When Fe11 Ir6 La2 (space group R-3m) is calculated with r²SCAN with spin-orbit coupling in second variation, the orbital moment of the most magnetic atom in r2SCAN is 0.086 μB.